formula, symmetry, functional, result
V3Mo3Si2, "R32, No. 155", HSE06 hybrid DFT, "conventional cell volume (hexagonal axes, 24 atoms) 322.1 Å³"
Au4Ag2Cd3, "C2/m, No. 12", HSE06 hybrid DFT, conventional cell volume (18 atoms) 338.1 Å³
NiAuBi3, "P21/m, No. 11", r2SCAN meta-GGA, conventional cell volume (Z = 2) 250.0 Å³; volume per atom 25.00 Å³
C6H3I2NSe3, "P-1, No. 2", rVV10, cell volume 538.9 Å³; number of atoms in the cell 30